DFT results

Hg2As3Br [C2/c], at 300 K by r2SCAN+rVV10 → phonon thermal conductivity (κ$_{ph}$) 1.0 W m⁻¹ K⁻¹, κ$_{lat}$ without phonon-isotope scattering 1.0 W m⁻¹ K⁻¹, lattice thermal conductivity including grain-boundary scattering (100 nm grains) 0.79 W m⁻¹ K⁻¹, thermal diffusivity α (lattice only) 0.65 mm²/s, isochoric heat capacity per unit volume 1.56 MJ/(m³ K), heat-capacity-weighted mean anharmonic linewidth relative to frequency (%) 2.6
trirutile Cr$_{2}$TeO$_{6}$, evaluated at temperature T = 600 K by r2SCAN+U → lattice contribution to the thermal conductivity parallel to a 16 W m⁻¹ K⁻¹, lattice thermal conductivity along the b axis 16 W m⁻¹ K⁻¹, lattice thermal conductivity along the c axis 22 W m⁻¹ K⁻¹
Al$_{3}$MnMg$_{2}$S$_{8}$ [R$\bar{3}$m], evaluated at temperature T = 600 K by r²SCAN (remark: metallic, and in good metals electrons carry most of the heat; the lattice part leaves out scattering by electrons, so may be too high) → lattice contribution to the thermal conductivity parallel to a 3.3 W m⁻¹ K⁻¹, lattice thermal conductivity along the b axis 3.3 W m⁻¹ K⁻¹, lattice thermal conductivity along the c axis 3.0 W m⁻¹ K⁻¹
Sr$_{2}$GeSe$_{2}$S$_{2}$ [Ama2], evaluated at temperature T = 300 K by r2SCAN+rVV10 → phonon thermal conductivity (κ$_{ph}$) 1.1 W m⁻¹ K⁻¹, κ$_{lat}$ without phonon-isotope scattering 1.1 W m⁻¹ K⁻¹, lattice thermal conductivity including grain-boundary scattering (100 nm grains) 0.85 W m⁻¹ K⁻¹, thermal diffusivity α (lattice only) 0.76 mm²/s, isochoric heat capacity per unit volume 1.45 MJ/(m³ K), heat-capacity-weighted mean anharmonic linewidth relative to frequency (%) 2.4